{"formula": "orthorhombic MgGeN2", "sg": "Pna21", "xc": "HSE06", "volume of the unit cell [Å³]": 187.2, "number of formula units Z": 4}
{"formula": "Ga₂Hf₅C₃", "sg": "R3̄m, no. 166", "xc": "r²SCAN", "unit-cell volume (hexagonal axes) [Å³]": 464.7, "number of formula units Z": 3}
{"formula": "V₂NbC₂", "sg": "R3̄m, no. 166", "xc": "r2SCAN+rVV10+SOC", "volume of the unit cell (hexagonal axes, Z = 3) [Å³]": 165.8}
{"formula": "Sc₄Ge₄NO₂F₂₇", "sg": "Pm, no. 6", "xc": "r2SCAN+rVV10", "unit cell volume [Å³]": 573.4, "number of atoms in the cell": 38}
{"formula": "Be4Si3CN8", "sg": "C2", "xc": "PBEsol", "unit cell volume [Å³]": 249.4, "number of atoms in the cell": 32}
{"formula": "Nb5Be2Si", "sg": "I4/mcm", "xc": "r²SCAN", "unit cell volume [Å³]": 482.2, "number of formula units Z": 4}
{"formula": "SnAsI", "sg": "P3m1, no. 156", "xc": "r2SCAN+rVV10", "cell volume [Å³]": 102.4, "number of atoms in the cell": 3, "volume per atom [Å³]": 34.14}
{"formula": "V10FeCo", "sg": "I4/mmm", "xc": "PBEsol", "unit cell volume [Å³]": 296.0, "number of formula units Z": 2}
{"formula": "CoZrC", "sg": "P6̄2m, no. 189", "xc": "SevenNet-0 (machine-learned potential)", "cell volume [Å³]": 104.6, "number of formula units Z": 3}
{"formula": "Sn11Si", "sg": "Cm", "xc": "r²SCAN", "unit cell volume [Å³]": 814.6, "number of atoms in the cell": 24, "volume per atom [Å³]": 33.94}
{"formula": "Pb₂GeSiO₈", "sg": "C2/m, no. 12", "xc": "r2SCAN+rVV10", "cell volume [Å³]": 265.2, "number of atoms in the cell": 24}
{"formula": "AuPt₃", "sg": "Pm3̄m, no. 221", "xc": "r²SCAN", "conventional cell volume (Z = 1) [Å³]": 63.33, "volume per atom [Å³]": 15.83}
{"formula": "rock-salt SrO", "sg": "Fm-3m", "xc": "PBEsol+D3(BJ)", "unit cell volume (Z = 4) [Å³]": 131.6}
{"formula": "FeAgK₂H₆", "sg": "P4/mmm, no. 123", "xc": "PBEsol", "cell volume V [Å³]": 115.2, "number of atoms in the cell": 10, "volume per atom [Å³]": 11.52}
{"formula": "magnesium cyanamide", "sg": "P6₃/mmc, no. 194", "xc": "MACE-MPA-0 (machine-learned potential)", "volume of the conventional unit cell (Z = 2) [Å³]": 91.94}
{"formula": "ScYC", "sg": "P2/m, no. 10", "xc": "HSE06", "unit-cell volume (6 atoms) [Å³]": 121.9}